Q: What does GGA-PBEsol give for Rb2LuGaBr3Cl3 (space group P1) (remark: doubtful: the cell and its end members may not have kept one structure)?
A: The energy of mixing from Rb2LuGaBr6 and Rb2LuGaCl6 in the R-3 structure is -2.893 meV/atom.